First-principles data

crystal  space group  theory  result
rhombohedral Ba7 Mg2 Nb6 O24  R-3m  HSE06  unit cell volume (hexagonal axes, Z = 3) 1613 Å³; volume per atom 13.79 Å³
orthorhombic Al2 Ga2 P1 Sb3  Amm2  r²SCAN  unit-cell volume (16 atoms) 429.7 Å³; volume per atom 26.86 Å³
triclinic Cl1 I2 Re3 S3  P-1  PBE  conventional cell volume 688.1 Å³; number of formula units Z 2
trigonal Ca4 Nb2 O9  P-3m1  PBE  cell volume V (Z = 1) 217.0 Å³; volume per atom 14.47 Å³
rhombohedral Dy1 O2 Rb1  R-3m  r²SCAN  unit cell volume (hexagonal axes) 204.7 Å³; number of formula units Z 3
W3Ge2Si4  Cm  PBE  cell volume V (18 atoms) 256.4 Å³; volume per atom 14.25 Å³
orthorhombic Ag5 Pd1 Sn2  Pmm2  PBE  cell volume 150.1 Å³; number of atoms in the cell 8; volume per atom 18.77 Å³
tetragonal Cd1 Cu2 Si1 Te4  I-42m  PBE  volume of the unit cell (Z = 2) 461.1 Å³; volume per atom 28.82 Å³